Computed values

rutile TiO2 (space group P42/mnm) was studied in SevenNet-l3i5+D3(BJ) (machine-learned potential), where its conventional cell volume (6 atoms) equals 63.09 Å³ and its volume per atom equals 10.51 Å³.